DFT-PBEsol gives TaTiN2 (space group No. 187) a unit cell volume of 40.42 Å³, a number of atoms in the cell of 4 and a volume per atom of 10.10 Å³.
DFT-PBEsol gives Pb2SnTiS6 (space group Amm2) a cell volume V (Z = 2) of 541.7 Å³.
SOGGA11 predicts that LuFe2O4 (space group No. 166) has a unit cell volume (hexagonal axes) of 263.8 Å³ and a number of formula units Z of 3.
DFT (r2SCAN) gives In2Al4N3P3 (space group No. 156) a unit cell volume of 203.1 Å³ and a number of formula units Z of 1.
PW91 gives SiGe (space group No. 164) a volume of the unit cell of 89.58 Å³ and a number of formula units Z of 2.
DFT-PBEsol gives AgMnAlTe3 (space group P1) a conventional cell volume (6 atoms) of 177.8 Å³ and a volume per atom of 29.63 Å³.
DFT-PBE gives KAuF4 (space group I4/mcm) a conventional cell volume of 446.5 Å³ and a number of formula units Z of 4.
DFT (r2SCAN) predicts that Hf2TiRh3 (space group No. 123) has a cell volume V of 98.01 Å³ and a number of formula units Z of 1.
DFT-PBEsol predicts that SrVP2O8 (space group No. 12) has a unit cell volume of 302.2 Å³ and a number of atoms in the cell of 24.
DFT-PBE predicts that GaAl3Sb4 (space group No. 156) has a volume of the unit cell (8 atoms) of 242.3 Å³.
r2SCAN+rVV10 gives K2PbH2S3 (space group No. 8) a cell volume (Z = 2) of 371.0 Å³ and a volume per atom of 23.19 Å³.
DFT-PBEsol predicts that ScMoN2 (space group No. 166) has a unit cell volume (hexagonal axes) of 123.2 Å³ and a number of atoms in the cell of 12.